* AgMgZn2 in Fm-3m, No. 225: DFT-PBEsol unit-cell volume 252.2 Å³, number of atoms in the cell 16
* RuAg in R-3m: DFT-r2SCAN unit cell volume (hexagonal axes, 6 atoms) 91.17 Å³
* HI2Na3 in P4/mmm, No. 123: PBE+D3 unit cell volume (6 atoms) 191.6 Å³, volume per atom 31.94 Å³
* Br4Fr3K in Cmmm, No. 65: PET-MAD-S 1.6+D3(BJ) (machine-learned potential) (remark: doubtful: it relaxed to a cell whose proportions differ from the given one's by over 8%) volume of the unit cell (Z = 2) 740.8 Å³
* Ga4LaO12Pr3 in Pm, No. 6: DFT-r2SCAN volume of the conventional unit cell 234.6 Å³, number of formula units Z 1
* AlHSe in C2/c, No. 15: r²SCAN+rVV10 unit cell volume 541.8 Å³, number of atoms in the cell 36
* O2SZr3 in P6_3/mmc, No. 194: DFT-r2SCAN volume of the conventional unit cell (Z = 2) 166.6 Å³
* F2HfN8Y8 in C2/m, No. 12: r²SCAN+rVV10 volume of the conventional unit cell (Z = 6) 1591 Å³